Simulation summary

Q: What does HSE06 hybrid DFT give for a hydrogen interstitial (Hᵢ) in monoclinic BaWTeO₅F₂ (P2₁/c, #14)?
A: The (+1/0) donor level above the valence band is 3.51 eV, the (+1/0) donor level below the conduction band is 1.02 eV, the (0/-1) acceptor level above the valence band is 4.17 eV and the (0/-1) acceptor level below the conduction band is 0.36 eV.

Q: What does r2SCAN with HSE06 band edges give for a hydrogen interstitial (Hᵢ) in indium vanadate-V?
A: The (+1/0) donor level above the valence band is 2.39 eV and the (+1/0) donor level below the conduction band is 0.65 eV.

Q: What does r2SCAN with HSE06 band edges give for Er on a lattice site in C (Fd-3m) (remark: 4f levels left out)?
A: The (+2/+1) double donor level above the valence band is 0.23 eV, the (+2/+1) double donor level below the conduction band is 5.08 eV, the (+1/0) donor level above the valence band is 1.13 eV, the (+1/0) donor level below the conduction band is 4.17 eV, the (0/-1) acceptor level above the valence band is 2.49 eV and the (0/-1) acceptor level below the conduction band is 2.82 eV.

Q: What does HSE06 hybrid DFT give for a hydrogen interstitial (Hᵢ) in monoclinic BaP₃ (C2/m, #12)?
A: The (+1/0) donor level above the valence band is 1.14 eV and the (+1/0) donor level below the conduction band is 0.03 eV.

Q: What does DD-RSH-CAM give for a vacancy on the selenium sublattice (V_Se) in monoclinic InSiSe₃ (C2/m, #12) (lattice site 4i, frac. coords [0.31, 0, 0.39]) (remark: further charges may be stable; From another starting structure this defect rearranged the whole cell, so a lower form exists, its energies are upper limits, and its levels may be wrong)?
A: The (+2/+1) double donor level above the valence band is 0.24 eV, the (+2/+1) double donor level below the conduction band is 1.20 eV, the (+1/0) donor level above the valence band is 0.41 eV and the (+1/0) donor level below the conduction band is 1.03 eV.

Q: What does r2SCAN with HSE06 band edges give for nitrogen on the oxygen site (N_O) in trigonal Ba₅Ta₄O₁₅ (P3̄m1, #164) (3e site (0.5, 0, 0))?
A: The (+1/0) donor level above the valence band is 1.26 eV, the (+1/0) donor level below the conduction band is 3.27 eV, the (0/-1) acceptor level above the valence band is 1.59 eV and the (0/-1) acceptor level below the conduction band is 2.94 eV.

Q: What does r2SCAN with HSE06 band edges give for a hydrogen interstitial (Hᵢ) in tetragonal CuZn₂AlSe₄ (I4̄2m, #121)?
A: The (+1/-1) transition level above the valence band is 1.27 eV and the (+1/-1) transition level below the conduction band is 0.97 eV.

Task: estimate the HSE06 hybrid DFT result for aluminum on the zinc site (Al_Zn) in monoclinic CdZn₂Te₃ (Cc, #9) (site 4a: 0.0 0.42 0.0).
Answer: (+1/0) donor level above the valence band 2.00 eV and (+1/0) donor level below the conduction band 0.01 eV